According to HSE06, Ni₃SnP₄O₁₆ (Pm) has a largest sphere-integrated Ni moment magnitude of 1.70 μB and a largest sphere-integrated O moment magnitude of 0.15 μB.

According to r²SCAN with spin–orbit coupling, Cr₂AsSe (P6̄m2) has an orbital moment μL of Se for spins parallel to the a axis of 0.006 μB.